Calculated properties

According to r²SCAN+U+rVV10 shifted to the HSE06 gap, GaCrF3 (P-1, #2) has an optical absorption coefficient for vertical transitions at a wavelength of 589 nm of 0.00 per μm and a theoretical maximum power conversion efficiency of a 0.5 μm thick solar cell from direct absorption of 17.3 %. At the r²SCAN+rVV10 shifted to the HSE06 gap level, LiAg3TiSe4 (P-43m, #215) shows an optical absorption coefficient for vertical transitions at a wavelength of 589 nm of 0.00 per μm and a theoretical maximum power conversion efficiency of a 0.5 μm thick solar cell from direct absorption of 9.7 %. According to r²SCAN shifted to the HSE06 gap, K2Pb2O3 (I213) has an optical absorption coefficient for vertical transitions at a wavelength of 589 nm of 0.00 per μm and a theoretical maximum power conversion efficiency of a 0.5 μm thick solar cell from direct absorption of 12.1 %. At the r²SCAN shifted to the HSE06 gap level, MoSBr (F-43m, #216) shows an optical absorption coefficient for vertical transitions at a wavelength of 589 nm of 0.93 per μm and a theoretical maximum power conversion efficiency of a 0.5 μm thick solar cell from direct absorption of 18.3 %. At the r²SCAN+U shifted to the HSE06 gap level, pyrochlore Dy2V2O7 shows an optical absorption coefficient for vertical transitions at a wavelength of 589 nm of 0.00 per μm and a theoretical maximum power conversion efficiency of a 0.5 μm thick solar cell from direct absorption of 7.1 %.